BaPt2BiSb (P2_1/m) by LDA (remark: doubtful: it includes the strain energy of another functional's geometry) -> heat of formation -0.7 eV atom⁻¹
Ca6NAsBi2 (Fm-3m) by MACE-MPA-0 (machine-learned potential) -> frequency of the lowest Γ-point optical mode (negative values denote imaginary frequencies) -45.66 cm⁻¹
CdZnS2 (P3m1) by r2SCAN -> C11 95.1 GPa, C12 50.9 GPa, C13 45.6 GPa, C33 127 GPa, C44 19.6 GPa, C14 0.4 GPa
AgCuHgSnTe4 (I-4), holes by r²SCAN+SOC (remark: The undoped crystal's own electrons and holes change the coefficient by 10 μV/K or more up to 10²⁰ per cm³ at 300 K, up to 10²⁰ at 600 K and up to 10²⁰ at 900 K, and the second set's often at heavier doping and lower temperature too. Those values, of which some even have their sign reversed, hang on the overlap, and on giving electrons and holes the same relaxation time. r2SCAN can close a real gap. HSE06 gives these bands a gap of 0.11 eV) -> maximum power factor per unit relaxation time (PF/τ) for Seebeck magnitudes ≥ 100 μV/K at 900 K 29 ×10¹⁰ W/(m K² s)